Calculations on Rb2ScSi4O10F (I4/m) with r2SCAN (remark: without LO-TO splitting) yield a maximum zone-center phonon frequency (no LO-TO splitting) of 1143 cm⁻¹. With r2SCAN, we obtain for the 119Sn Mössbauer effect in La4ZrSn3 (No. 140) an average isomer shift relative to CaSnO3 or SnO2 of 1.82 mm/s. Calculations on a film of orthorhombic Ru2Si(100) on rhombohedral Al2O3(0001) with r2SCAN+rVV10 with HSE06 band edges (remark: this method failed a lab check: a barrier's change between two metals on one substrate) yield an n-type barrier height of 4.39 eV and a p-type barrier height of 3.80 eV. Calculations on Li2CrSi4O10 (No. 2) with r2SCAN+U+rVV10 yield a modulus of rigidity of 34 GPa and a Young's modulus E of 85 GPa. Calculations on CsAgPtF6 (No. 149) with r2SCAN yield a lowest Γ-point phonon frequency excluding acoustic modes (imaginary reported as negative) of 18.29 cm⁻¹, a relative permittivity εr (electronic contribution, averaged over directions) of 2.272, a n_avg (long-wavelength limit, mean over directions) of 1.507 and a Δn (ne − no) of -0.102. Calculations on Ba2CeFeO6 (No. 225) with r2SCAN+U yield a main component Vzz of the EFG tensor at Ba of 0.00 ×10²¹ V/m², a main component Vzz of the EFG tensor at Ce of 0.00 ×10²¹ V/m², a main component Vzz of the EFG tensor at Fe of 0.00 ×10²¹ V/m², a main component Vzz of the EFG tensor at O of 6.00 ×10²¹ V/m², an EFG asymmetry (O) of 0.00 and an O quadrupolar coupling constant CQ (absolute value) of 3.71 MHz. Calculations on Sc6PS5 (No. 12) with r2SCAN yield a T_lum (film thickness 10 nm) of 79 %, a spectral width of the hyperbolic regime of 0.00 eV and a mean imaginary dielectric constant ε₂ due to interband transitions at wavelengths of 800 to 2500 nm of 16. Calculations on Mg3Ir4Ga4 (No. 71) with r2SCAN yield a volume per atom of 16.0 Å3/atom. With r2SCAN, we obtain for MgCd2ZnTe4 (Amm2) a volume per atom of 33.1 Å3/atom. Calculations on BeP2 (beryllium diphosphide) (No. 14) with r2SCAN yield a ΔHf of -0.40 eV/atom. With PBEsol, we obtain for BaAg2Pb2 (I4/mmm) a lowest Γ-point phonon frequency excluding acoustic modes (imaginary reported as negative) of -30.11 cm⁻¹. Calculations on CoPt4Zn (No. 123) with r2SCAN yield a Co–Pt nearest-neighbor distance of 2.62 angstrom and a Pt–Zn nearest-neighbor distance of 2.65 angstrom.